Simulation summary

[r2SCAN meta-GGA] Y₃CuAl₃Ge₂ in P-62m: Ge 4s PDOS per atom integrated over occupied states = 1.3, barycentre of the filled part of the Ge 4s band referenced to the Fermi energy = -9.00 eV, Ge 4p PDOS per atom integrated over occupied states = 3.0, barycentre of the filled part of the Ge 4p band referenced to the Fermi energy = -2.92 eV
[r2SCAN meta-GGA] CaEuAu2In4 in Amm2: Eu 5d PDOS per atom integrated over occupied states = 1.8, barycentre of the filled part of the Eu 5d band referenced to the Fermi energy = -3.04 eV, Eu 4f PDOS per atom integrated over occupied states = 6.9, barycentre of the filled part of the Eu 4f band referenced to the Fermi energy = -0.32 eV, Au 5d PDOS per atom integrated over occupied states = 9.6, barycentre of the filled part of the Au 5d band referenced to the Fermi energy = -5.07 eV
[r2SCAN meta-GGA] Sr2Rh3IrGa4 in P-4m2: Rh 4d PDOS per atom integrated over occupied states = 8.5, barycentre of the filled part of the Rh 4d band referenced to the Fermi energy = -2.25 eV, Ir 5d PDOS per atom integrated over occupied states = 8.2, barycentre of the filled part of the Ir 5d band referenced to the Fermi energy = -2.33 eV, Ga 4s PDOS per atom integrated over occupied states = 1.3, barycentre of the filled part of the Ga 4s band referenced to the Fermi energy = -6.71 eV
[r2SCAN meta-GGA] La₂YGaC in P4/mmm: La 5d PDOS per atom integrated over occupied states = 2.0, La 4f PDOS per atom integrated over occupied states = 0.2, barycentre of the filled part of the La 4f band referenced to the Fermi energy = -1.23 eV, Y 4d PDOS per atom integrated over occupied states = 1.7, Ga 4s PDOS per atom integrated over occupied states = 1.3, barycentre of the filled part of the Ga 4s band referenced to the Fermi energy = -5.34 eV
[r2SCAN meta-GGA] Ga₂GeO₅ in Pnnm: Ge 4p PDOS per atom integrated over occupied states = 0.9, centroid of the occupied Ge 4p PDOS (E_VBM = 0) = -4.11 eV, O 2p PDOS per atom integrated over occupied states = 5.0, centroid of the occupied O 2p PDOS (E_VBM = 0) = -2.49 eV
[r2SCAN meta-GGA] Nb₆W₅Mn in Immm: Nb 4d PDOS per atom integrated over occupied states = 4.3, barycentre of the filled part of the Nb 4d band referenced to the Fermi energy = -2.23 eV, W 5d PDOS per atom integrated over occupied states = 5.0, barycentre of the filled part of the W 5d band referenced to the Fermi energy = -2.09 eV, Mn 3d PDOS per atom integrated over occupied states = 5.6, barycentre of the filled part of the Mn 3d band referenced to the Fermi energy = -2.47 eV
[r2SCAN meta-GGA] RhAuZn₂ in P4/mmm: Rh 4d PDOS per atom integrated over occupied states = 8.8, barycentre of the filled part of the Rh 4d band referenced to the Fermi energy = -2.25 eV, Au 5d PDOS per atom integrated over occupied states = 9.7, barycentre of the filled part of the Au 5d band referenced to the Fermi energy = -5.38 eV, Zn 3d PDOS per atom integrated over occupied states = 10, barycentre of the filled part of the Zn 3d band referenced to the Fermi energy = -7.56 eV
[r2SCAN meta-GGA] LiEuMo2O8 in P2/c: O 2p PDOS per atom integrated over occupied states = 4.8, centroid of the occupied O 2p PDOS (E_VBM = 0) = -2.39 eV
[r2SCAN meta-GGA] La₆CoRhPt₂ in R3: La 5d PDOS per atom integrated over occupied states = 2.1, barycentre of the filled part of the La 5d band referenced to the Fermi energy = -2.06 eV, La 4f PDOS per atom integrated over occupied states = 0.2, barycentre of the filled part of the La 4f band referenced to the Fermi energy = -2.01 eV, Co 3d PDOS per atom integrated over occupied states = 8.0, barycentre of the filled part of the Co 3d band referenced to the Fermi energy = -1.45 eV
[r²SCAN+rVV10] C₁₈H₁₈O₄ in P-1: C 2p PDOS per atom integrated over occupied states = 2.8, centroid of the occupied C 2p PDOS (E_VBM = 0) = -5.02 eV, H 1s PDOS per atom integrated over occupied states = 0.7, centroid of the occupied H 1s PDOS (E_VBM = 0) = -5.64 eV, O 2p PDOS per atom integrated over occupied states = 4.5, centroid of the occupied O 2p PDOS (E_VBM = 0) = -3.97 eV
[r²SCAN+rVV10] C₁₅H₁₆Cl₂N₂Pd in P-1: C 2p PDOS per atom integrated over occupied states = 2.9, centroid of the occupied C 2p PDOS (E_VBM = 0) = -5.08 eV, Cl 3p PDOS per atom integrated over occupied states = 5.5, centroid of the occupied Cl 3p PDOS (E_VBM = 0) = -1.94 eV
[r2SCAN meta-GGA] CaPdCu₂Ga₄ in R-3m: Pd 4d PDOS per atom integrated over occupied states = 9.3, barycentre of the filled part of the Pd 4d band referenced to the Fermi energy = -3.77 eV, Cu 3d PDOS per atom integrated over occupied states = 9.7, barycentre of the filled part of the Cu 3d band referenced to the Fermi energy = -3.52 eV, Ga 4s PDOS per atom integrated over occupied states = 1.3, barycentre of the filled part of the Ga 4s band referenced to the Fermi energy = -6.43 eV
[r²SCAN+rVV10] La5PtTe2 in Pbam: Te 5s PDOS per atom integrated over occupied states = 1.6, barycentre of the filled part of the Te 5s band referenced to the Fermi energy = -12.31 eV, Te 5p PDOS per atom integrated over occupied states = 4.3, barycentre of the filled part of the Te 5p band referenced to the Fermi energy = -4.15 eV
[r2SCAN meta-GGA] Rh₂HfIn in I4/mmm: Rh 4d PDOS per atom integrated over occupied states = 8.4, barycentre of the filled part of the Rh 4d band referenced to the Fermi energy = -2.96 eV, Hf 5d PDOS per atom integrated over occupied states = 2.8, barycentre of the filled part of the Hf 5d band referenced to the Fermi energy = -3.21 eV, In 5s PDOS per atom integrated over occupied states = 1.1, barycentre of the filled part of the In 5s band referenced to the Fermi energy = -6.90 eV
[r2SCAN meta-GGA] Co₄Ni₁₅Ge in P4/mmm: Ge 4p PDOS per atom integrated over occupied states = 3.2, barycentre of the filled part of the Ge 4p band referenced to the Fermi energy = -5.08 eV
[r²SCAN+rVV10] CsRb₂LaI₆ in R3: Cs 5p PDOS per atom integrated over occupied states = 6.0, centroid of the occupied Cs 5p PDOS (E_VBM = 0) = -6.96 eV, Rb 4p PDOS per atom integrated over occupied states = 6.0, centroid of the occupied Rb 4p PDOS (E_VBM = 0) = -9.52 eV, La 5d PDOS per atom integrated over occupied states = 1.7, La 4f PDOS per atom integrated over occupied states = 0.2
[r²SCAN+rVV10] Cs₆Au₃H₂Cl in C2/m: Cs 5p PDOS per atom integrated over occupied states = 6.0, centroid of the occupied Cs 5p PDOS (E_VBM = 0) = -8.12 eV, Au 5d PDOS per atom integrated over occupied states = 10, centroid of the occupied Au 5d PDOS (E_VBM = 0) = -1.84 eV, H 1s PDOS per atom integrated over occupied states = 1.6, centroid of the occupied H 1s PDOS (E_VBM = 0) = -0.24 eV
[r2SCAN meta-GGA] TaNb₂W in Fm-3m: Ta 5d PDOS per atom integrated over occupied states = 4.0, barycentre of the filled part of the Ta 5d band referenced to the Fermi energy = -1.73 eV, Nb 4d PDOS per atom integrated over occupied states = 4.3, barycentre of the filled part of the Nb 4d band referenced to the Fermi energy = -1.89 eV, W 5d PDOS per atom integrated over occupied states = 4.9, barycentre of the filled part of the W 5d band referenced to the Fermi energy = -1.90 eV
[r2SCAN meta-GGA] Ag₆Zn₂In in C2/c: In 5p PDOS per atom integrated over occupied states = 2.7, barycentre of the filled part of the In 5p band referenced to the Fermi energy = -3.41 eV
[r2SCAN meta-GGA] Dy₂AuAl₆Si₄ in R-3m: Si 3p PDOS per atom integrated over occupied states = 3.2, barycentre of the filled part of the Si 3p band referenced to the Fermi energy = -3.49 eV
[r2SCAN meta-GGA] low-cristobalite AlPO4 in C2221: Al 3p PDOS per atom integrated over occupied states = 0.7, centroid of the occupied Al 3p PDOS (E_VBM = 0) = -4.40 eV, P 3p PDOS per atom integrated over occupied states = 1.1, centroid of the occupied P 3p PDOS (E_VBM = 0) = -5.22 eV, O 2p PDOS per atom integrated over occupied states = 5.1, centroid of the occupied O 2p PDOS (E_VBM = 0) = -2.72 eV
[r2SCAN meta-GGA] CaAl₁₂Si₄O₂₇ in P-3: Al 3p PDOS per atom integrated over occupied states = 0.7, centroid of the occupied Al 3p PDOS (E_VBM = 0) = -4.16 eV, Si 3p PDOS per atom integrated over occupied states = 0.9, centroid of the occupied Si 3p PDOS (E_VBM = 0) = -4.93 eV, O 2p PDOS per atom integrated over occupied states = 5.2, centroid of the occupied O 2p PDOS (E_VBM = 0) = -2.97 eV
[r²SCAN+U] Y₂CoAlO₆ in P2₁/c: Y 4d PDOS per atom integrated over occupied states = 1.2, centroid of the occupied Y 4d PDOS (E_VBM = 0) = -3.09 eV, Co 3d PDOS per atom integrated over occupied states = 7.1, centroid of the occupied Co 3d PDOS (E_VBM = 0) = -2.15 eV, Al 3p PDOS per atom integrated over occupied states = 0.6, centroid of the occupied Al 3p PDOS (E_VBM = 0) = -4.21 eV
[r2SCAN meta-GGA] CdBeSe2 in I-42d: Cd 4d PDOS per atom integrated over occupied states = 10, centroid of the occupied Cd 4d PDOS (E_VBM = 0) = -7.90 eV, Se 4p PDOS per atom integrated over occupied states = 4.8, centroid of the occupied Se 4p PDOS (E_VBM = 0) = -2.29 eV
[r2SCAN meta-GGA] Ni₃Cu₂Ge in Cmmm: Ni 3d PDOS per atom integrated over occupied states = 8.9, barycentre of the filled part of the Ni 3d band referenced to the Fermi energy = -1.83 eV, Cu 3d PDOS per atom integrated over occupied states = 9.7, barycentre of the filled part of the Cu 3d band referenced to the Fermi energy = -3.07 eV, Ge 4s PDOS per atom integrated over occupied states = 1.5, barycentre of the filled part of the Ge 4s band referenced to the Fermi energy = -9.79 eV
[r²SCAN+rVV10] C₅H₁₆N₂O₁₁S₂U in P-1: S 3p PDOS per atom integrated over occupied states = 1.2, centroid of the occupied S 3p PDOS (E_VBM = 0) = -5.87 eV
[r2SCAN meta-GGA] Sc₂CrSi₂ in C2/m: Sc 3d PDOS per atom integrated over occupied states = 1.9, barycentre of the filled part of the Sc 3d band referenced to the Fermi energy = -1.79 eV, Cr 3d PDOS per atom integrated over occupied states = 5.1, barycentre of the filled part of the Cr 3d band referenced to the Fermi energy = -2.03 eV, Si 3p PDOS per atom integrated over occupied states = 3.2, barycentre of the filled part of the Si 3p band referenced to the Fermi energy = -3.00 eV
[r²SCAN+rVV10] TlBa₂YS₅ in Cmc2₁: S 3p PDOS per atom integrated over occupied states = 5.0, centroid of the occupied S 3p PDOS (E_VBM = 0) = -1.44 eV
[r2SCAN meta-GGA] Ca₃Au₃Sn₂ in Cmcm: Au 5d PDOS per atom integrated over occupied states = 9.7, barycentre of the filled part of the Au 5d band referenced to the Fermi energy = -4.81 eV, Sn 5s PDOS per atom integrated over occupied states = 1.7, barycentre of the filled part of the Sn 5s band referenced to the Fermi energy = -7.44 eV, Sn 5p PDOS per atom integrated over occupied states = 3.5, barycentre of the filled part of the Sn 5p band referenced to the Fermi energy = -2.71 eV
[r2SCAN meta-GGA] Mg5AgIn in P4/mmm: Ag 4d PDOS per atom integrated over occupied states = 9.9, barycentre of the filled part of the Ag 4d band referenced to the Fermi energy = -5.64 eV, In 5s PDOS per atom integrated over occupied states = 1.7, barycentre of the filled part of the In 5s band referenced to the Fermi energy = -5.56 eV, In 5p PDOS per atom integrated over occupied states = 3.6, barycentre of the filled part of the In 5p band referenced to the Fermi energy = -2.53 eV
[r²SCAN+U+rVV10] C₁₄H₂₆CoO₂₀S₂ in P-1: O 2p PDOS per atom integrated over occupied states = 4.9, centroid of the occupied O 2p PDOS (E_VBM = 0) = -4.42 eV, S 3p PDOS per atom integrated over occupied states = 1.5, centroid of the occupied S 3p PDOS (E_VBM = 0) = -7.34 eV
[r2SCAN meta-GGA] C15 PrOs₂: Pr 5d PDOS per atom integrated over occupied states = 2.3, barycentre of the filled part of the Pr 5d band referenced to the Fermi energy = -2.58 eV, Os 5d PDOS per atom integrated over occupied states = 6.9, barycentre of the filled part of the Os 5d band referenced to the Fermi energy = -2.59 eV